compound, method, remark, electron barrier [eV], hole barrier [eV]
Hf5Si3 in contact with Ge(111), r2SCAN with HSE06 band edges, -, 0.445, 0.207
Fm-3m InTe(110) on Cc Cu2SiSe3(010), r2SCAN+rVV10 with HSE06 band edges, this method failed a lab check: a barrier's change between two metals on one substrate, 0.879, 0.534